Crystal & Space group & Case & Functional & Result \\
\hline
TiSi3C4 & Amm2 & -2% biaxial strain in the (001) plane & DFT (PBEsol) & lowest Γ-point phonon frequency excluding acoustic modes (imaginary reported as negative) 171.8 1/cm; κ$_{l}$,avg (300 K) 122.7 W/(m K); directionally averaged lattice thermal conductivity at room temperature without isotope scattering 135.8 W/(m K) \\
WVSiGe$_{3}$ & Amm2 & - & HSE12+SOC & calculated electronic band gap 0.00 eV \\